| formula | symmetry | case | functional | result |
|---|---|---|---|---|
| Ca6S5Se | C2/m | at 2 GPa | DFT-r2SCAN | longest distance from Se to its first shell of neighbours 2.885 Å; change in volume -3.075 % |
| Al2Se3 | Pna21 | +0.8% uniaxial strain along [100] | DFT-r2SCAN | longest distance from Se to its first shell of neighbours 3.244 Å; mean transverse strain -0.175 % |